DFT results

Ni3Cu2Al2 (C2/m, No. 12) | DFT (r2SCAN) | energy above the convex hull: 94 meV atom⁻¹ | cohesive energy per atom: 4.46 eV per atom | N(EF): 0.49 per eV per atom | unenhanced Sommerfeld coefficient γ: 8.05 mJ/(mol K²) | ρ: 7.32 g/cm^3
Sr2Mg3Zn6 (Cmmm, No. 65) | DFT (r2SCAN) | energy above the convex hull: 75 meV atom⁻¹ | cohesive energy per atom: 1.72 eV per atom | N(EF): 0.48 per eV per atom | unenhanced Sommerfeld coefficient γ: 12.3 mJ/(mol K²) | ρ: 4.10 g/cm^3
Ta2VRh9 (P4/mmm, No. 123) | DFT (r2SCAN) | energy above the convex hull: 8 meV atom⁻¹ | cohesive energy per atom: 6.36 eV per atom | N(EF): 0.48 per eV per atom | unenhanced Sommerfeld coefficient γ: 13.6 mJ/(mol K²) | ρ: 13.14 g/cm^3 | ΔEf with SOC: -0.566 eV per atom
Y3Ni3Ga8 (C2/m) | DFT (r2SCAN) | energy above the convex hull: 63 meV atom⁻¹ | cohesive energy per atom: 4.10 eV per atom | N(EF): 0.36 per eV per atom | unenhanced Sommerfeld coefficient γ: 12.0 mJ/(mol K²) | ρ: 7.03 g/cm^3
AgGaAl14 (Amm2, No. 38) | DFT (r2SCAN) | energy above the convex hull: 43 meV atom⁻¹ | cohesive energy per atom: 3.46 eV per atom | N(EF): 0.38 per eV per atom | unenhanced Sommerfeld coefficient γ: 14.2 mJ/(mol K²) | ρ: 3.58 g/cm^3
Sc3WB7 (Cmcm) | DFT (r2SCAN) | energy above the convex hull: 62 meV atom⁻¹ | cohesive energy per atom: 6.54 eV per atom | N(EF): 0.11 per eV per atom | unenhanced Sommerfeld coefficient γ: 3.0 mJ/(mol K²) | ρ: 5.72 g/cm^3 | ΔEf with SOC: -0.774 eV per atom
Li2Y5In9 (P4/nmm, No. 129) | DFT (r2SCAN) | energy above the convex hull: 0.0 meV atom⁻¹ | cohesive energy per atom: 3.42 eV per atom | N(EF): 0.30 per eV per atom | unenhanced Sommerfeld coefficient γ: 11.5 mJ/(mol K²) | ρ: 6.31 g/cm^3
Fr2CdZn3F12 (R-3m, No. 166) | DFT (r2SCAN) | energy above the convex hull: 0.0 meV atom⁻¹ | N(EF): 0.23 per eV per atom | unenhanced Sommerfeld coefficient γ: 9.7 mJ/(mol K²) | ρ: 5.57 g/cm^3 | ΔEf with SOC: -2.428 eV per atom
Zr4CuGa (I422, No. 97) | DFT (r2SCAN) | energy above the convex hull: 18 meV atom⁻¹ | cohesive energy per atom: 5.23 eV per atom | N(EF): 0.86 per eV per atom | unenhanced Sommerfeld coefficient γ: 12.24 mJ/(mol K²) | ρ: 7.03 g/cm^3
MgIn3Bi (P-1, No. 2) | r2SCAN+rVV10 | energy above the convex hull: 90 meV atom⁻¹ | cohesive energy per atom: 2.48 eV per atom | N(EF): 0.39 per eV per atom | unenhanced Sommerfeld coefficient γ: 4.60 mJ/(mol K²) | ρ: 7.31 g/cm^3 | ΔEf with SOC: -0.017 eV per atom
V6RhPd (Pm-3) | DFT (r2SCAN) | energy above the convex hull: 13 meV atom⁻¹ | cohesive energy per atom: 4.95 eV per atom | N(EF): 1.01 per eV per atom | unenhanced Sommerfeld coefficient γ: 18.96 mJ/(mol K²) | ρ: 7.90 g/cm^3
Pd3Cu2In2 (C2/m, No. 12) | DFT (r2SCAN) | energy above the convex hull: 67 meV atom⁻¹ | cohesive energy per atom: 3.91 eV per atom | N(EF): 0.33 per eV per atom | unenhanced Sommerfeld coefficient γ: 5.39 mJ/(mol K²) | ρ: 10.38 g/cm^3